Computed values

r2SCAN run on Cu3SBr (space group Fmm2, No. 42) finished: formation energy = -0.2 eV atom⁻¹
r²SCAN+D4 run on LuO(NO3) (space group Pcca, No. 54) finished: magnetization M = 0.0 Bohr magnetons per atom